formula & space group & method & result \\
\hline
LaLuO3 & #156 & GGA-PBE & cell volume (Z = 1) 73.20 Å³ \\
Ca3Ni2Zn2Si4 & #164 & GGA-PBE & cell volume 216.8 Å³; number of atoms in the cell 11 \\
Li2PdH3 & #71 & r²SCAN & cell volume 109.3 Å³; number of formula units Z 2; volume per atom 9.110 Å³ \\
BaRuO4 & I41/amd & OFR2 & cell volume (Z = 4) 442.4 Å³; volume per atom 18.43 Å³ \\